First-principles data

Formula  Symmetry  Functional  Mean separation ⟨d⟩ between carbon and its 4 closest neighbors [Å]
SnGe4CSi2  P1  r²SCAN  2.047